Computed values

formula & symmetry & system & method & off-diagonal fraction κ$_{OD}$/κ$_L$ at 300 K (phonon Boltzmann transport, MLFF) [%] & relative weight of the four-phonon channel in the scattering of phonons that carry heat, from MLIP-based Boltzmann transport at 300 K [%] & MLIP-BTE mean free path Λ$_{50}$ at 50% thermal conductivity accumulation at 300 K [nm] & BTE-calculated a-axis lattice thermal conductivity κ$_L$ at T = 300 K using a machine learning potential (MLP) [W m-1 K-1] & κ$_L$ along b at 300 K (BTE, MLIP) [W m-1 K-1] & MLIP-based BTE lattice thermal conductivity along c at 300 K [W m-1 K-1] \\
\hline
CdZn3S4 & I-42m & temperature: 300 & Boltzmann equation in PET-MAD, on a structure that the potential relaxed and DFT didn't & 1.10 & 18.0 & 190.2 & 12.72 & 12.72 & 10.97 \\
rhombohedral Ga$_4$N$_4$OZn & R3m & temperature: 300, grain: 20 & Boltzmann equation in PET-MAD, on a structure that the potential relaxed and DFT didn't & 1.00 & 6.0 & 157.1 & 78.36 & 78.36 & 53.44 \\
tetragonal AlAs$_4$HgInSi & I$\bar{4}$ & temperature: 300, grain: 50 & Boltzmann equation in PET-MAD, on a structure that the potential relaxed and DFT didn't & 1.34 & 14.1 & 165.6 & 6.01 & 6.01 & 5.49 \\